Simulation summary

* NO5TiWY (space group Pna21, No. 33): HSEsol theoretical direct band gap 3.72 eV, crystallographic density Dx 6.71 g/cc, decomposition energy (negative if stable) 63 meV/atom
* KNaMnSe3 (space group P-1): r2SCAN+rVV10 on-site magnetic moment m_Mn 3.38 μB
* GeN2Sr (space group I-42d, No. 122): DFT-PBEsol theoretical direct band gap 2.64 eV
* Nb2NiPt (space group P21/m, No. 11): DFT-PBEsol (remark: doubtful) DOS near EF (about ±0.2 eV) 0.910 states/eV per atom
* LaSn7Y2 (space group Cmmm, No. 65): DFT-r2SCAN nearest-neighbour Sn–Sn distance 2.99 Å, closest La–Sn contact distance 3.16 Å, closest Y–Sn contact distance 3.22 Å
* Cl6MoNaTl (space group P-31c, No. 163): r2SCAN+U+rVV10 shifted to the HSE06 gap theoretical E_onset − Eg 0.25 eV, E_onset (direct absorption, α = 10/μm) 3.06 eV, absorption coefficient at 589 nm from direct transitions 0.73 per μm, ideal solar conversion efficiency of a 0.5 micron thick PV cell without phonon-assisted absorption 18.8 %
* Fe11O12 (space group P-1, No. 2): r2SCAN+U and HSE06 ion-clamped dielectric constant 5.72, phonon contribution to the static permittivity 12.0, refraction index 2.39, linear birefringence 0.244, R (below Eg) 0.168, electronic polarizability 34.7 Å³ per formula unit
* Ca3AuZn (space group C2/m): DFT-r2SCAN ρλ along the worst axis 21.8 ×10⁻¹⁶ Ω m²
* Yb2Cu(BO3)2 (space group C2/m): DFT-HSE06 size of the largest magnetic moment inside any ytterbium atomic sphere 0.50 μB
* full-Heusler Co2GaMn, (111) biaxial strain, ε∥ = +2%, ε⊥ = 0: PET-OMat-S (machine-learned potential) lowest zone-center optical phonon frequency (negative if imaginary) 201.1 cm-1
* Ce2N2PuSb2 (space group C2/m, No. 12): DFT-r2SCAN ΔE_hull 16 meV/atom, atomisation energy per atom 5.07 eV/atom, crystallographic density Dx 8.19 g/cc, formation enthalpy with spin-orbit coupling -1.404 eV/atom
* β-TeO3(01-12) contacted by cubic Nb3Sn(110): r2SCAN+rVV10 with HSE06 band edges (remark: this method failed a lab check: a barrier's change between two metals on one substrate) ΦBn -0.31 eV, ΦBp 3.46 eV